DFT results

When an orthorhombic cobalt ditelluride(010) slab (Pnnm) (Te termination above Co) is calculated with r2SCAN, the on-site magnetic moment μ of the outermost Co atoms is 1.25 Bohr magnetons.
When BiSbTe3 (P2/m) (at 1 GPa) is calculated with rVV10, the frequency of the lowest Γ-point optical mode (negative values denote imaginary frequencies) is 36.08 cm^-1.
We ran r2SCAN on a (10-2)-oriented surface of Li2Sn(OH)6 (lithium hexahydroxostannate) (P21/c) and found that its E_surf is 0.47 J/m2.
We ran r²SCAN+rVV10 with HSE06 band edges on a film of TeO3(11-20) on cubic SrZrO3(110) and found that its VBM of the film relative to the substrate is -0.985 eV and its CBM of the film relative to the substrate is -2.69 eV.